compound; symmetry; method; result
lanthanum niobium antimonide La3NbSb5; P6_3/mcm, No. 193; a learned potential, quasi-harmonic to first order, at constant pressure, on a structure that the potential relaxed and DFT didn't; Cp at 300 K (MLIP) 225.0 J/(mol K)
Pb3Se2Te; P-3m1; PBEsol; standard entropy at 298.15 K 311.40 J/(mol K)